DFT results

* normal spinel MgAl2O4: GAM volume of the unit cell 544.1 Å³, number of atoms in the cell 56
* Pt2Au [I4/mmm]: EAM (force field) volume of the unit cell (Z = 2) 98.13 Å³, volume per atom 16.36 Å³
* C15b ZrNi5: DFT-PBE volume of the unit cell 301.3 Å³, number of formula units Z 4
* beta′-TaRu: DFT-PBEsol volume of the unit cell (Z = 1) 30.92 Å³
* K6 Mg1 O24 P6 Ta2 [P3]: r2SCAN+rVV10 volume of the unit cell 583.8 Å³, number of formula units Z 1, volume per atom 14.97 Å³
* Mo2 S3 Se1 [Pm]: PBE+D3(BJ) volume of the unit cell 106.7 Å³, number of formula units Z 1
* TaWAl10 [P312]: DFT-PBEsol volume of the unit cell (Z = 1) 186.4 Å³, volume per atom 15.53 Å³
* Nb2WO8 [Cm]: DFT (r2SCAN) volume of the unit cell 307.8 Å³, number of atoms in the cell 22
* Rh3 Zr1 [R-3m]: mBEEF volume of the unit cell (hexagonal axes) 179.5 Å³, number of formula units Z 3
* CaPb3F8 [Pm-3m]: DFT-PBEsol volume of the unit cell (Z = 1) 193.4 Å³
* O8 Sn1 Sr6 [Fm-3m]: DFT (r2SCAN) volume of the unit cell 1041 Å³, number of formula units Z 4, volume per atom 17.35 Å³
* Ba1 Te3 Zr1 [Pnma]: r2SCAN+rVV10 volume of the unit cell 689.0 Å³, number of formula units Z 4, volume per atom 34.45 Å³
* Al1 B2 O6 Sc1 [R-3]: hybrid DFT (HSE06) volume of the unit cell (hexagonal axes) 267.3 Å³, number of formula units Z 3
* Ni1 Pt1 S2 [P-3m1]: MACE-MPA-0 (machine-learned potential) volume of the unit cell 60.27 Å³, number of formula units Z 1
* Co1 Fe2 Mn6 [Immm]: PET-OMat-S (machine-learned potential) volume of the unit cell (Z = 2) 200.5 Å³
* Zr4NiPd11 [Amm2]: DFT (r2SCAN) volume of the unit cell (Z = 2) 504.3 Å³